Simulation summary

With PET-OMAD, harmonic (on a structure that the potential relaxed and DFT didn't), we obtain for AgCuS (Cmcm) (element: Cu) a frequency of the softest zone-centre optic mode with a machine-learning interatomic potential (negative when imaginary) of 41 cm⁻¹, a highest Γ-point phonon frequency without LO-TO splitting (machine-learning potential) of 316 cm⁻¹, a most negative phonon frequency (MLIP, 0 if no imaginary modes) of 0 cm⁻¹, a maximum phonon frequency (machine-learning potential) of 377 cm⁻¹ and a mean phonon frequency ⟨ω⟩ (MLIP) of 163 cm⁻¹.
Calculations on TiMoH3 (P4/nmm) (element: H) with a learned potential, harmonic, on a structure that the potential relaxed and DFT didn't yield a frequency of the softest zone-centre optic mode with a machine-learning interatomic potential (negative when imaginary) of 126 cm⁻¹, a highest Γ-point phonon frequency without LO-TO splitting (machine-learning potential) of 1370 cm⁻¹, a lowest cell-doubling zone-boundary phonon frequency (MLIP, imaginary modes shown as negative) of 49 cm⁻¹, a most negative phonon frequency (MLIP, 0 if no imaginary modes) of 0 cm⁻¹, a maximum phonon frequency (machine-learning potential) of 1425 cm⁻¹ and a mean phonon frequency ⟨ω⟩ (MLIP) of 850 cm⁻¹.